Calculations on As4Se4Br3Cl (Cm) with rVV10 yield an average volume per atom of 26.2 Å³/atom. Calculations on WRh (Pmma) with DFT-HSE06 (remark: doubtful: differences from other cells or methods may come from unequal k-meshes, smearings or other settings) yield a lowest zone-center optical phonon frequency (negative if imaginary) of 31.52 cm⁻¹. With HSE06+SOC, we obtain for hole transport in high-temperature monoclinic bismuth phosphate a thermoelectric power (TEP) at 900 K with doping of 1e+18 per cubic centimetre of 723 μV/K, a thermoelectric power (TEP) at 900 K with doping of 1e+19 per cubic centimetre of 525 μV/K, a thermoelectric power (TEP) at 900 K with doping of 1e+20 per cubic centimetre of 330 μV/K and a thermoelectric power (TEP) at 900 K with doping of 1e+21 per cubic centimetre of 164 μV/K. Calculations on Sr2CeTaO6 (P21/c) with r²SCAN+U yield an E_form of -3.48 eV per atom. Calculations on PdPt8B5 (C2/m) with DFT-r2SCAN yield a distance between the nearest platinum and boron atoms of 2.06 Å and a distance between the nearest palladium and boron atoms of 2.21 Å. With AM05, we obtain for the neutral H vacancy (4-fold site) in BaCa2Ti2H14 (I4/mmm) (38-atom cell) a total spin magnetic moment of the cell of 0.999 Bohr magnetons and a maximum site-projected spin moment of 0.333 Bohr magnetons. Calculations on ScHfNi2Sb2 (I-42d) with DFT-r2SCAN yield an unscreened plasma energy of the conduction electrons of 3.67 eV, a minimum unscreened plasma energy over polarizations of 3.48 eV, a first (lowest) plasmon energy of 0.91 eV, a transparency window width above the plasmon energy of 0.16 eV, a solar absorptance of an opaque sample of 58 % and a fraction of daylight transmitted by a 10-nm-thick film of 28 %. Calculations on Ca4RuSi (P4/nmm) (wavelength: 633, thickness: 10) with DFT-PBEsol yield a CIE b* of 10, a chroma √(a*² + b*²) of 10, a flat-surface absorptance averaged over the solar spectrum of 42 %, a visible light transmittance of a film 10 nm thick of 53 %, a hyperbolic bandwidth of 0.00 eV and a polarization-dependent reflectance difference (633 nm) of 11 points.